First-principles data

C4H8N10O4 [#14] by r2SCAN+rVV10 => number of electrons in occupied 2p states per C atom 1.7, DOS-weighted average of E − E_VBM over occupied C 2p states -6.14 eV, number of electrons in occupied 1s states per H atom 0.4, DOS-weighted average of E − E_VBM over occupied H 1s states -8.15 eV, number of electrons in occupied 2p states per O atom 4.7, DOS-weighted average of E − E_VBM over occupied O 2p states -3.08 eV
Sr4Bi3F17 [P1] by r2SCAN + SOC => spin-splitting energy ΔE (VB) 0.00 meV, conduction-band spin splitting 29 meV, SOC-induced spin-splitting parameter α (conduction band) 0.13 eV Å
Cu3AsS4 [#121] by r2SCAN (remark: may be too low, without LO-TO splitting) => phonon cutoff frequency 350 cm-1
Tm6Co30P19 (thulium cobalt phosphide) [#174] by r2SCAN => distance between the nearest cobalt and phosphorus atoms 2.10 Å, distance between the nearest thulium and phosphorus atoms 2.76 Å